Compound  Symmetry  Functional  Mean interband ε2 from 800 to 2500 nm
Cd5Li2O5  C2/m  r²SCAN  4.6